OsSbSe (P21/c), Se vacancy; DD-RSH-CAM (remark: further charges may be stable); (+/0) CTL above the VBM: 0.54 eV; (+/0) CTL below the CBM: 1.08 eV; (0/-) CTL above the VBM: 0.59 eV; (0/-) CTL below the CBM: 1.03 eV; (-/2-) CTL above the VBM: 0.78 eV; (-/2-) CTL below the CBM: 0.85 eV
tetragonal CdZnTe₂(001) [zincblende (100)]/tetragonal PbTiO₃(100) heterojunction; r2SCAN+rVV10 with HSE06 band edges; barrier height for holes going from CdZnTe₂ to PbTiO₃: 1.97 eV; barrier height for electrons going from PbTiO₃ to CdZnTe₂: 0.65 eV
Ag2Cu2TeO6 (C2/m), at 300 K; DFT (r2SCAN); κL along a in a single 100 nm grain: 3.1 W m⁻¹ K⁻¹; intragranular κ_lat along the b axis (grain size 100 nm): 5.5 W m⁻¹ K⁻¹; phonon thermal conductivity in the c direction inside one 100 nm grain: 4.1 W m⁻¹ K⁻¹
Rb2AgPSe4 (P-1); r2SCAN + spin-orbit coupling; spin-splitting energy ΔE (VB): 0.00 meV; valence-band spin-splitting coefficient α: 0.00 eV Å; spin-orbit-induced spin splitting in the conduction band: 0.00 meV; conduction-band spin-splitting constant α: 0.00 eV Å
ZnS₀.₃₇₅Se₀.₁₈₇₅Te₀.₄₃₇₅/Zn₀.₈₁₂₅Cd₀.₁₈₇₅S₀.₇₅Te₀.₂₅ heterojunction on GaAs(001); HSE06 + spin-orbit coupling; barrier height for electrons going from ZnS₀.₃₇₅Se₀.₁₈₇₅Te₀.₄₃₇₅ to Zn₀.₈₁₂₅Cd₀.₁₈₇₅S₀.₇₅Te₀.₂₅: -0.405 eV; barrier height for holes going from ZnS₀.₃₇₅Se₀.₁₈₇₅Te₀.₄₃₇₅ to Zn₀.₈₁₂₅Cd₀.₁₈₇₅S₀.₇₅Te₀.₂₅: 0.340 eV; calculated bandgap of ZnS₀.₃₇₅Se₀.₁₈₇₅Te₀.₄₃₇₅: 2.089 eV; calculated bandgap of Zn₀.₈₁₂₅Cd₀.₁₈₇₅S₀.₇₅Te₀.₂₅: 2.023 eV
Cr₃Ir₅ (I4/mmm, tetragonal); DFT (r2SCAN); Cr–Ir nearest-neighbor distance: 2.66 Å; distance between nearest iridium atoms: 2.69 Å
HgSb₂ (P-3m1, trigonal); PBEsol + spin-orbit coupling; electrical resistivity at 300 K: 23.0 μΩ·cm
Pt₂NiGe (I4/mcm, tetragonal); DFT (r2SCAN); unscreened intraband plasma energy: 1.65 eV; smallest eigenvalue of the unscreened plasma frequency tensor: 1.35 eV; lowest plasmon energy: 15.99 eV; solar absorptivity of the opaque material: 39 %; luminous transmittance T_lum for a 10 nm thin film: 11 %; energy width ΔE of the hyperbolic window: 0.00 eV
Tm₂Mo₃Si₄ (P2₁/c, monoclinic); DFT (r2SCAN); shear modulus of elasticity: 109 GPa; Young's modulus: 269 GPa; Poisson's coefficient ν: 0.24; ρ_calc: 8.32 g/cm³; hydrostatic bulk modulus: 171 GPa; universal elastic anisotropy index: 0.08
C₁₄H₁₈Cl₂CrN₂ (P-1, triclinic); r2SCAN+rVV10; electron density-of-states effective mass: 2.3 m₀; effective DOS Nc (T = 300 K): 8.7e+19 cm⁻³; energy offset of the next same-spin conduction band: 0.16 eV; energy separation to the opposite-spin conduction band minimum: 0.11 eV; hole DOS mass mdh: 13 m₀; hole effective density of states (Nv) at 300 K: 1.1e+21 cm⁻³
Ho3ScO6 (R-3), at 300 K; DFT (r2SCAN); phonon thermal conductivity: 12 W m⁻¹ K⁻¹; isotopically pure lattice thermal conductivity: 12 W m⁻¹ K⁻¹; κL at 100 nm grain size: 5.6 W m⁻¹ K⁻¹; lattice heat diffusivity: 5.2 mm²/s; isochoric volumetric heat capacity: 2.39 MJ/(m³ K); heat-capacity-weighted anharmonic linewidth (% of frequency): 1.5
Cr3Si-type Mo₃Sn, tantalum on the tin site, 1 of 8 replaced; DFT (r2SCAN); density of states within about 0.4 eV of the Fermi energy: 0.584 states/eV per atom
Ta₂FeB₂ (P4/mbm, tetragonal); DFT (r2SCAN); formation energy per atom: -0.72 eV per atom
CoPtCu₁₀ (C2/m, monoclinic), under an applied pressure of 3 GPa; WC; calculated band gap: 0.00 eV
sperrylite (PtAs₂); BEEF-vdW; c33: 262 GPa; c44: 61.4 GPa; c66: 61.4 GPa
BaTm₂O₄ (Pnma, orthorhombic); DFT (r2SCAN); highest polar LO phonon frequency: 584 cm-1